Calculations on trigonal SrSnGe (space group No. 156) with r²SCAN yield a bulk modulus of 44 GPa.

With PBEsol, we obtain for orthorhombic Ta5VRhSb (space group No. 25) a bulk modulus of 211 GPa.